Computed values

PBEsol predicts that lanthanum diselenide (space group Immm) has a cell volume of 339.5 Å³ and a number of formula units Z of 4.

r2SCAN+rVV10 predicts that La4O4Se3 (space group Amm2) has a cell volume of 459.8 Å³ and a number of formula units Z of 2.

PET-OMAD-S (machine-learned potential) gives Sr6GaP5 (space group P63/mcm) a cell volume (Z = 2) of 743.2 Å³ and a volume per atom of 30.97 Å³.

r2SCAN+D3(BJ) predicts that Ba2InO3Cl (space group P4/nmm) has a cell volume (Z = 2) of 267.1 Å³.

GAM gives CsRhF6 (space group R-3) a cell volume (hexagonal axes) of 442.6 Å³ and a number of atoms in the cell of 24.

PBEsol gives ScPd2In7 (space group I4/mmm) a cell volume of 433.0 Å³ and a number of atoms in the cell of 20.

SevenNet-0 (machine-learned potential) predicts that Ta2TiN3 (space group Amm2) has a cell volume (12 atoms) of 128.0 Å³ and a volume per atom of 10.67 Å³.

PET-MAD-S 1.6 (machine-learned potential) gives Nb6PtAl (space group Pm-3) a cell volume (8 atoms) of 139.7 Å³.